r2SCAN+rVV10 gives FrCr$_{5}$Te$_{8}$ [C2/m] a conventional cell volume (28 atoms) of 775.6 Å³.
DFT (r2SCAN) predicts that ScV$_{2}$O$_{4}$ [P3$_{1}$21] has a conventional cell volume (Z = 3) of 228.5 Å³ and a volume per atom of 10.88 Å³.
DFT (r2SCAN) gives SrMg2Sb2 [P-3m1] a volume of the conventional unit cell (Z = 1) of 151.9 Å³.
DFT (PBEsol) predicts that BaLaPt$_{2}$Bi$_{2}$ [P-3m1] has a unit cell volume (Z = 1) of 168.7 Å³ and a volume per atom of 28.12 Å³.
DFT (r2SCAN) predicts that BaAl2O3(TeO3) [P212121] has a volume of the conventional unit cell (40 atoms) of 646.0 Å³ and a volume per atom of 16.15 Å³.
DFT (PBEsol) predicts that InGaSb$_{2}$ [P3m1] has a unit cell volume of 126.3 Å³, a number of formula units Z of 1 and a volume per atom of 31.57 Å³.
DFT (r2SCAN) gives ScHf$_{3}$ [Pm-3m] a unit cell volume of 90.88 Å³, a number of atoms in the cell of 4 and a volume per atom of 22.72 Å³.
DFT-LDA predicts that Zr$_{2}$O$_{2}$STe [P2$_{1}$] has a cell volume (Z = 2) of 196.5 Å³.
DFT (r2SCAN) predicts that K$_{2}$BaAl$_{3}$Si$_{3}$ [P6$_{3}$/mcm] has a unit-cell volume of 502.7 Å³ and a number of formula units Z of 2.
DFT (r2SCAN) gives Cd$_{4}$Zn$_{11}$TiSe$_{16}$ [I-42m] a conventional cell volume (64 atoms) of 1563 Å³.
SevenNet-l3i5 (machine-learned potential) predicts that La$_{4}$FeCo$_{3}$Si$_{4}$ [I-42m] has a volume of the conventional unit cell (24 atoms) of 490.8 Å³.
AM05 gives Ba$_{2}$ZnSeO$_{6}$ [Fm-3m] a unit-cell volume (40 atoms) of 503.6 Å³.